Cs$_3$Sc$_2$PuS$_6$ (space group C2/m, no. 12) by r2SCAN+rVV10 shifted to the HSE06 gap → n (λ = 589 nm, E nearly ⊥ ab) 2.23, refractive index at 589 nm in a direction 37° from the b axis 2.42, refractive index at 589 nm for light polarized at 36° to a 2.42
Ag2MnGeSe4 (space group Pmn21) by r2SCAN+rVV10 shifted to the HSE06 gap → a-axis refractive index at 589 nm 2.69, refractive index at 589 nm for light polarized along b 3.17, n$_c$(589 nm) 3.07
NiCrSbO$_6$ (space group P4$_2$nm, no. 102) by r2SCAN+U shifted to the HSE06 gap → real part of the refractive index at 589 nm with the electric field perpendicular to c 2.69, n$_c$(589 nm) 3.51
K$_2$Ca$_4$USi$_4$O$_{16}$ (space group P-1, no. 2) by r2SCAN shifted to the HSE06 gap → refractive index at 589 nm in a direction 51° from the b axis 1.65, refractive index at 589 nm for light polarized at 35° to a 1.68, refractive index (589 nm, 21° from c) 1.71
KNbTeO$_6$ (space group Ima2, no. 46) by r2SCAN shifted to the HSE06 gap → a-axis refractive index at 589 nm 1.89, refractive index at 589 nm for light polarized along b 1.93, n$_c$(589 nm) 1.99
Ag$_2$PtI$_6$ (space group P-31m, no. 162) by r2SCAN+rVV10 shifted to the HSE06 gap → real part of the refractive index at 589 nm with the electric field perpendicular to c 2.81, n$_c$(589 nm) 2.31
Li$_3$Er$_2$BiS$_6$ (space group C2/m, no. 12) by r2SCAN shifted to the HSE06 gap → refractive index at 589 nm normal to the ab plane 2.58, a-axis refractive index at 589 nm 2.72, refractive index at 589 nm for light polarized along b 2.72
Ba3CeSe7 (space group Imm2) by r2SCAN+rVV10 shifted to the HSE06 gap → a-axis refractive index at 589 nm 3.58, refractive index at 589 nm for light polarized along b 3.66, n$_c$(589 nm) 2.99
RbAuUTe$_3$ (space group Cmcm, no. 63) by r2SCAN+rVV10 shifted to the HSE06 gap → a-axis refractive index at 589 nm 3.46, refractive index at 589 nm for light polarized along b 2.95, n$_c$(589 nm) 3.54
Y$_4$N$_2$Te$_2$Se (space group C2/m, no. 12) by r2SCAN shifted to the HSE06 gap → refractive index at 589 nm for light polarized along b 2.43, refractive index (589 nm, 32° from c) 2.94, refractive index at 589 nm for light polarized at 16° to a 3.15
AuAlS$_2$ (space group C2/c, no. 15) by r2SCAN+rVV10 shifted to the HSE06 gap → refractive index at 589 nm for light polarized along b 2.14, refractive index (589 nm, 15° from c) 2.23, refractive index at 589 nm for light polarized at 16° to a 2.49
RbAuBr$_6$ (space group P-1, no. 2) by r2SCAN+rVV10 shifted to the HSE06 gap → refractive index at 589 nm for light polarized at 41° to a 2.40, refractive index at 589 nm in a direction 38° from the b axis 2.43, refractive index (589 nm, 44° from c) 2.76
Pm3AuO6 (space group P-1) by r2SCAN shifted to the HSE06 gap → refractive index at 589 nm for light polarized at 39° to a 2.01, refractive index (589 nm, 30° from c) 2.21, refractive index at 589 nm in a direction 17° from the b axis 2.30
CaMn$_2$O$_4$ (space group P2$_1$/m, no. 11) by r2SCAN+U shifted to the HSE06 gap → refractive index (589 nm, 30° from c) 1.93, refractive index at 589 nm for light polarized along b 1.99, refractive index at 589 nm for light polarized at 36° to a 2.21; vs experiment: CaMn2O4 (marokite, Pbcm): refractive index = 2.42 (at 589 nm, middle principal value, approximate)
RaAg6F12 (space group R-3m) by r2SCAN shifted to the HSE06 gap → real part of the refractive index at 589 nm with the electric field perpendicular to c 0.55, n$_c$(589 nm) 1.69
KBSe3 (space group Cc) by r2SCAN+rVV10 shifted to the HSE06 gap → refractive index at 589 nm for light polarized at 9° to a 2.19, refractive index at 589 nm for light polarized along b 2.29, n (λ = 589 nm, E nearly ⊥ ab) 2.68
BaMgMnF7 (space group P21/c) by r2SCAN+U shifted to the HSE06 gap → refractive index at 589 nm for light polarized at 18° to a 1.50, refractive index at 589 nm for light polarized along b 1.54, refractive index (589 nm, 22° from c) 1.57
Cs$_2$Hg(NO$_3$)$_2$ (space group C2/m, no. 12) by r2SCAN shifted to the HSE06 gap → refractive index (589 nm, 11° from c) 1.57, refractive index at 589 nm for light polarized at 41° to a 1.77, refractive index at 589 nm for light polarized along b 1.81
GaSbO3 (space group R-3) by r2SCAN+rVV10 shifted to the HSE06 gap → real part of the refractive index at 589 nm with the electric field perpendicular to c 2.08, n$_c$(589 nm) 1.95
YCsP2Se4S3 (space group C2) by r2SCAN+rVV10 shifted to the HSE06 gap → refractive index at 589 nm for light polarized along b 2.34, n$_c$(589 nm) 2.43, refractive index n at 589 nm for polarisation normal to (100) 2.50
M-fergusonite DyTaO$_4$ by r2SCAN shifted to the HSE06 gap → refractive index at 589 nm for light polarized at 54° to a 2.04, refractive index at 589 nm for light polarized along b 2.04, refractive index (589 nm, 13° from c) 2.14
V$_2$O$_3$F$_3$ (space group P1, no. 1) by r2SCAN+U shifted to the HSE06 gap → refractive index at 589 nm in a direction 46° from the b axis 1.96, refractive index at 589 nm for light polarized at 28° to a 2.25, refractive index (589 nm, 44° from c) 2.48
ScSeAt (space group Pmmn, no. 59) by r2SCAN+rVV10 shifted to the HSE06 gap → a-axis refractive index at 589 nm 3.13, refractive index at 589 nm for light polarized along b 3.00, n$_c$(589 nm) 2.80
CrVS$_4$ (space group C2, no. 5) by r2SCAN+rVV10 shifted to the HSE06 gap → refractive index at 589 nm for light polarized at 37° to a 3.09, refractive index (589 nm, 27° from c) 3.57, refractive index at 589 nm for light polarized along b 3.90